First-principles data

[r²SCAN] tetragonal InZnMgLiO4 (No. 119): atomic volume = 10.0 A^3/atom
[r²SCAN] crystalline Hf3NbN4 on amorphous ZrO2 with 7 O/nm² between them (remark: a learned potential made the glass): vacuum work function of the separated metal slab = 5.455 eV
[HSE] monoclinic In2SrBa2As4 (No. 12), (010) slab, 6.5 Å slab: calculated direct band gap = 0.440 eV
[r²SCAN] orthorhombic cesium beryllium phosphate (CsBePO4) (No. 62): electron density-of-states effective mass = 0.50 mₑ, effective density of states for electrons at room temperature = 8.8e+18 cm⁻³, energy offset of the second conduction band from the first = 0.47 eV, effective hole mass = 1.8 mₑ, m_h* (DOS) = 4.5 mₑ, effective DOS N_v (T = 300 K) = 2.4e+20 cm⁻³
[r2SCAN+rVV10] PuF4 (Fmmm): formation energy relative to the convex hull = 73 meV/atom, cohesive energy (E_coh) = 5.28 eV per atom, calculated density = 8.49 g/cm^3, formation enthalpy with spin-orbit coupling = -3.865 eV per atom; vs lab value: PuF4 (monoclinic, C2/c): formation enthalpy -1734 kJ/mol, or -3.594 eV/atom; PuF4 (monoclinic, ZrF4 type, C2/c): density 7 g/cm³
[r2SCAN+U] triclinic FeCuP2O7 (No. 1): percent a-axis strain at 1% volumetric strain = 0.38, Δb/b (%) per 1% ΔV/V = 0.06, percent c-axis strain at 1% volumetric strain = 0.66
[r2SCAN with HSE06 band edges] cubic ordered ZnTe0.125Se0.875 (No. 216), Se-on-Zn antisite defect, Wyckoff position 16e at (0.13, 0.13, 0.13): emission FWHM at room temperature for electron capture in charge state +1 = 0.38 eV
[HSE] monoclinic ordered Sc3Al0.5Ga0.5Si2 (No. 12): atomic volume = 18.6 A^3/atom
[a dielectric-dependent hybrid with spin–orbit coupling] BaTiO3/BaSnO3, pseudomorphic on Sr0.5Pb0.5Zr0.5Hf0.5O3(001): valence band lineup (first layer measured from the second layer) = 0.869 eV, calculated band gap of the first layer = 3.008 eV, calculated band gap of the second layer = 3.133 eV
[GGA-PBEsol] monoclinic Co2Cu2Ni3 (No. 12): mean distance between the nickel site and the 12 closest atoms = 2.465 Å
[r2SCAN+rVV10] Ta-Ti-Bi-O glass (cation ratio Ta:Ti:Bi = 50:30:20) (remark: a learned potential made the glass): electronic dielectric constant = 4.99, ε_s = 29.6
[r²SCAN] tetragonal AlCuLaSi2 (No. 119): atomic volume = 18.1 A^3/atom
[r²SCAN] monoclinic SiBCNH3Cl5 (No. 11), (010) slab: surface energy σ = 0.03 J/m²
[r2SCAN with spin–orbit coupling] CuScHfS4 (Imma) (remark: The undoped crystal's own electrons and holes change the coefficient by 10 μV/K or more up to 10¹⁸ per cm³ at 300 K, up to 10¹⁹ at 600 K and up to 10²⁰ at 900 K, and the second set's often at heavier doping and lower temperature too. Those values, of which some even have their sign reversed, hang on the gap, and on giving electrons and holes the same relaxation time. r2SCAN usually makes a gap too narrow. HSE06 gives these bands a gap of 0.89 eV): thermoelectric power of the undoped crystal at room temperature = -138 μV/K, thermoelectric power of the undoped crystal at 600 K = -52 μV/K, thermoelectric power of the undoped crystal at 900 K = -30 μV/K
[r²SCAN] Cd4Se3S (P63mc): E_f = -0.77 eV per atom
[r²SCAN] monoclinic Au9Pt3Sr (No. 12): real part of the relative permittivity at 633 nm = -3.4, optical dielectric constant (imaginary part, 633 nm) = 19
[r²SCAN] cubic Tb3Se4 (No. 220): E_f = -2.07 eV per atom
[r²SCAN] orthorhombic IrCsTeO6 (No. 74): electron density-of-states effective mass = 1.5 mₑ, effective density of states for electrons at room temperature = 4.4e+19 cm⁻³, energy separation to the next conduction band of the same spin = 0.00 eV, effective hole mass = 2.8 mₑ, m_h* (DOS) = 3.8 mₑ, effective DOS N_v (T = 300 K) = 1.9e+20 cm⁻³
[r2SCAN+U] trigonal Nb2PuCs3O8 (No. 164): calculated density = 5.35 g/cm^3
[r²SCAN] B2 BeRh, (110) slab: workfunction = 4.89 eV
[r2SCAN+D3(BJ)] PdSe6Br2 (P-1), Te substituting for Br, 1 in 6: ΔE_sub = 1.17 eV
[HISS+SOC] tetragonal NiCu4Pt2Rh (No. 139), ε_biax = -0.5% in the (001) plane: atomic volume = 12.8 A^3/atom
[r²SCAN] orthorhombic AlFeCrB2 (No. 38): aluminum electric field gradient (V_zz) = -0.99 ×10²¹ V/m², electric field gradient asymmetry η at the aluminum nucleus = 0.49, abs(C_Q) for Al = 3.49 MHz, highest-frequency Al NQR line = 1.00 MHz
[HSE] double perovskite CuBiCs2Cl6: calculated band-gap energy = 2.09 eV